HSE06+SOC run on interface of In0.125Al0.875As0.4375Sb0.5625 with GaSb, strained to AlSb (001) finished: conduction band step from In0.125Al0.875As0.4375Sb0.5625 to GaSb = -0.295 eV, valence band step from GaSb to In0.125Al0.875As0.4375Sb0.5625 = -0.509 eV, calculated energy gap of In0.125Al0.875As0.4375Sb0.5625 = 1.270 eV, calculated energy gap of GaSb = 0.466 eV
r2SCAN run on hexagonal Ag1 Al3 Ge2 Y3 [#189] finished: V_zz at the Y nucleus = 1.76 ×10²¹ V/m², asymmetry parameter η of the Y EFG tensor = 0.29, V_zz at the Ag nucleus = -4.27 ×10²¹ V/m², asymmetry parameter η of the Ag EFG tensor = 0.00, V_zz at the Al nucleus = -0.94 ×10²¹ V/m², asymmetry parameter η of the Al EFG tensor = 0.71
PBEsol run on orthorhombic Ge2 N2 O1 [#44], +1% (100) biaxial strain finished: longest O–neighbour distance in the first coordination sphere = 1.770 Å, strain along the (100) plane normal = -0.138 %
r2SCAN run on Co5Ru [Cm] finished: Drude plasma energy ħΩ_p = 4.39 eV, v_F,rms = 3.64 ×10⁵ m/s, ρ·λ = 11.4 ×10⁻¹⁶ Ω m², plasma frequency along the direction where it is lowest = 2.87 eV, largest principal value of ω_p = 5.48 eV, ρ × λ (best axis) = 7.73 ×10⁻¹⁶ Ω m²
r2SCAN run on monoclinic C5 Si4 Ti1 [#8], silicon-site phosphorus (site 4 of 4), 1/12 substitution finished: substitution energy E_sub = 1.18 eV
r2SCAN run on monoclinic Li1 Nb5 O8 [#14] finished: E_above_hull = 124 meV per atom, E_coh per atom = 6.50 eV atom⁻¹, mass density = 5.31 g/cm3
r2SCAN run on tetragonal ordered SrZn2In0.5Ga1.5 [#115] finished: interband imaginary permittivity ε″ at 0.5 eV = 39, interband imaginary permittivity ε″ at 0.75 eV = 27, interband imaginary permittivity ε″ at 1 eV = 16, interband imaginary permittivity ε″ at 1.25 eV = 17, interband imaginary permittivity ε″ at 1.5 eV = 19, interband imaginary permittivity ε″ at 2 eV = 15
r2SCAN run on Pd5Au2Sn [I4/mmm] finished: 5p-projected electron count per Sn site in the occupied bands = 2.4, occupied Sn 5p band center relative to the Fermi level = -4.21 eV
r2SCAN+rVV10 run on monoclinic Ag2 Hg1 Se2 Sn1 Te2 [#5] finished: mass density = 6.53 g/cm3, signed distance to the hull of all other phases (positive above) = 39 meV per atom, E_coh per atom = 2.82 eV atom⁻¹
revPBE+D3, Reuss's bound, as under hydrostatic pressure run on hcp Cd finished: B_0 = 55 GPa [expt.: bulk modulus 46.7 GPa (hcp)]
r2SCAN+rVV10 run on monoclinic Pd1 S2 Se4 Ta2 [#12] finished: 4d-projected electron count per Pd site in the occupied bands = 9.0, occupied Pd 4d band center relative to the Fermi level = -3.34 eV, 5d-projected electron count per Ta site in the occupied bands = 3.7, 4p-projected electron count per Se site in the occupied bands = 4.3, occupied Se 4p band center relative to the Fermi level = -3.41 eV, 3p-projected electron count per S site in the occupied bands = 4.5
HSE06+BSE run on rhombohedral Ca1 O3 Sn1 [#148] finished: refractive index at 589 nm including excitonic effects = 2.011
HSE06 run on Ba2Zn3F10 [C2/m] finished: high-frequency dielectric constant ε_∞ = 2.37, index of refraction (n) = 1.54, linear birefringence = 0.012, optical reflectivity at photon energies below E_g = 0.045, electronic polarizability α_e = 15.3 Å³ per formula unit
r2SCAN run on orthorhombic Cu2 Mn3 Te4 [#60] finished: average volume per atom = 23.1 Å3/atom
r2SCAN+rVV10 run on BaSO4(100)–Ru(0001) interface (remark: this method failed a lab check: a work of adhesion's change between two substrates) finished: interfacial work of separation = 0.72 J/m^2, min(W_sep, 2γ_metal) = 0.72 J/m^2, θ_c = 141 deg
r2SCAN run on K4InI3Br2 [C2/m] finished: min. optical phonon freq. at Γ (imag. as negative) = 16.80 1/cm, average electronic part of the relative permittivity = 3.222, static refractive index n(0) averaged over directions = 1.795
r2SCAN with HSE06 band edges run on orthorhombic FeSi2, silicon-site indium, 16g site at (0.13, 0.23, 0.45), under growth conditions most favorable to the defect finished: E_form (E_F at midgap) = 2.17 eV
PBEsol run on orthorhombic ordered Sc0.5In0.25Al0.25N [#65] finished: average volume per atom = 10.8 Å3/atom
r2SCAN+D3 run on body-centered cubic V finished: lattice parameter along the a axis = 2.962 Å [expt.: a = 3.02 Å (cubic)]
PBEsol+DMFT run on PdP2 [C2/c], -2.4% uniaxial strain along [001] finished: largest local d moment surviving at long times in the paramagnet = 0.015 Bohr magnetons, max. instantaneous d moment = 0.769 Bohr magnetons
r2SCAN+rVV10 run on C10H10ClN3O2S [P-1] finished: energy spacing of the two uppermost valence bands = 0.02 eV
r2SCAN run on orthorhombic Cu5 Si1 [#65] finished: ħω_p (intraband, unscreened) = 7.87 eV, smallest principal value of unscreened ħω_p = 7.51 eV, plasmonic quality factor −ε_1/ε_2 at 633 nm = 1.6, opaque-surface solar absorptance α_sol = 24 %, T_vis of a 10 nm film = 42 %, mean imaginary dielectric constant ε₂ due to interband transitions at wavelengths of 800 to 2500 nm = 25
r2SCAN run on orthorhombic Al2 Sc5 Te2 [#64] finished: net magnetization = 0.19 Bohr magnetons per atom
r2SCAN+U run on tetragonal Cr1 Mg6 Mn1 O8 [#123] finished: interband imaginary permittivity ε″ at 3 eV = 0.17, interband imaginary permittivity ε″ at 5 eV = 0.32
vdW-DF2 run on monoclinic Ca1 O1 S3 Sb2 [#8] (remark: doubtful: it relaxed to a cell whose proportions differ from the given one's by over 8%) finished: E_form = -1.20 eV atom⁻¹
PBEsol run on hexagonal Al1 C3 Ta4 [#194] finished: aggregate shear modulus = 158 GPa, isotropic modulus of elasticity E = 392 GPa, Poisson's ratio (polycrystalline average) = 0.240, elastic stiffness c11 = 477 GPa, elastic stiffness c12 = 137 GPa, elastic stiffness c13 = 150 GPa [expt.: shear modulus 132 GPa (β, 413 MAX phase), Young's modulus 324 GPa (β, 413 MAX phase), Poisson's ratio 0.23 (β)]
r2SCAN run on ScTi5Ga3 [P63/mcm] finished: ρ × λ (worst axis) = 44.3 ×10⁻¹⁶ Ω m²
r2SCAN run on tetragonal Np2 Se5 [#137] finished: 400–700 nm absorption cross section per volume of a sphere in water in the small-particle limit = 20 μm²/μm³, 700–1350 nm absorption cross section per volume of a sphere in water in the small-particle limit = 6.9 μm²/μm³
r2SCAN+rVV10 run on monoclinic Ag1 Ca2 Sc1 Te4 [#10] finished: energy spacing of the two uppermost valence bands = 0.28 eV
SevenNet-0 (machine-learned potential) run on tetragonal Cd1 In2 La1 Zn1 [#107] finished: min. optical phonon freq. at Γ (imag. as negative) = 24.16 1/cm
HSE06 run on monoclinic Mn2 Se6 Ti1 [#12] finished: calculated VBM–CBM gap = 0.11 eV
r2SCAN run on amorphous Co–Zr (83 at.% Co and 17 at.% Zr) (remark: a learned potential made the glass) finished: ρ = 8.392 g/cm3, formation energy = -0.019 eV atom⁻¹